HSE06 gives V6CuPd in Pm-3 a conventional cell volume (Z = 1) of 104.7 Å³.
r2SCANh gives tetragonal Ag2 Be1 Si1 Te4 in I-42m a cell volume V (Z = 2) of 450.1 Å³.
r2SCAN predicts that tetragonal Hg1 O4 W1 in I41/a has a unit-cell volume (24 atoms) of 316.2 Å³.
PBEsol gives cubic Pd1 Pt1 Si1 in F-43m a unit-cell volume (12 atoms) of 181.8 Å³ and a volume per atom of 15.15 Å³.
r2SCAN predicts that triclinic As3 In4 K4 P1 in P1 has a volume of the conventional unit cell of 368.0 Å³ and a number of formula units Z of 1.
LDA gives cubic Ta1 Te2 in Pa-3 a unit cell volume of 305.8 Å³ and a number of atoms in the cell of 12.
optB86b-vdW gives hexagonal CrH in P63/mmc a unit-cell volume (Z = 2) of 26.48 Å³.
TPSS gives hexagonal N2 Se1 Te1 Zr4 in P-6m2 a conventional cell volume of 134.6 Å³ and a number of formula units Z of 1.
r2SCAN+rVV10 gives orthorhombic K2 Po4 Rb2 Zr1 in P212121 a volume of the unit cell (Z = 4) of 1528 Å³ and a volume per atom of 42.44 Å³.
r2SCAN gives orthorhombic Mg4 Rh1 Y1 in Pmma a unit cell volume of 264.2 Å³ and a number of atoms in the cell of 12.
MACE-MPA-0 (machine-learned potential) gives tetragonal Nb1 O4 Sc1 in I-4m2 a volume of the conventional unit cell (Z = 2) of 164.3 Å³.
SevenNet-l3i5 (machine-learned potential) predicts that Li4HfS4 in I-42m has a unit-cell volume of 404.8 Å³ and a number of atoms in the cell of 18.